First-principles data

[DD-RSH-CAM] 8H-SiC (P63mc), C vacancy, site 2b at 1/3 2/3 0.22: zero-phonon line energy E_ZPL for capture of a hole by the defect with charge +1 = 1.86 eV, lattice relaxation energy for hole capture by the +1 charge state = 0.60 eV, mean energy of the phonons coupled to hole capture by a centre of charge +1 = 69 meV, lower-bound estimate of the Huang–Rhys parameter S for hole trapping in charge state +1 = 8.7, classical barrier height Eb for nonradiative h⁺ capture at q = +1 = 0.66 eV, Eem (radiative h⁺ capture, initial charge +1) = 1.26 eV
[r2SCAN with HSE06 band edges] delafossite CuLaO2, F dopant on an O site: zero-phonon line energy E_ZPL for capture of a hole by the defect with charge 0 = 2.76 eV, lattice relaxation energy for hole capture by the 0 charge state = 0.97 eV, mean energy of the phonons coupled to hole capture by a centre of charge 0 = 34 meV, classical barrier height Eb for nonradiative h⁺ capture at q = 0 = 0.82 eV, Eem (radiative h⁺ capture, initial charge 0) = 1.79 eV, emission bandwidth at 300 K for hole capture by a center of charge 0 = 0.56 eV
[r2SCAN+rVV10 with HSE06 band edges] InBiS3 (#11), Sn dopant on a Bi site (remark: further charges may be stable): zero-phonon line energy E_ZPL for capture of a hole by the defect with charge -1 = 1.05 eV, lattice relaxation energy for hole capture by the -1 charge state = 0.34 eV, mean energy of the phonons coupled to hole capture by a centre of charge -1 = 27 meV, lower-bound estimate of the Huang–Rhys parameter S for hole trapping in charge state -1 = 12.6, classical barrier height Eb for nonradiative h⁺ capture at q = -1 = 0.37 eV, Eem (radiative h⁺ capture, initial charge -1) = 0.71 eV
[HSE06 hybrid DFT] beta-Si3N4 (#176), Ti dopant on a Si site (remark: further charges may be stable): zero-phonon line energy E_ZPL for capture of a hole by the defect with charge -1 = 3.58 eV, lattice relaxation energy for hole capture by the -1 charge state = 0.74 eV, mean energy of the phonons coupled to hole capture by a centre of charge -1 = 108 meV, lower-bound estimate of the Huang–Rhys parameter S for hole trapping in charge state -1 = 6.9, classical barrier height Eb for nonradiative h⁺ capture at q = -1 = 2.71 eV, Eem (radiative h⁺ capture, initial charge -1) = 2.84 eV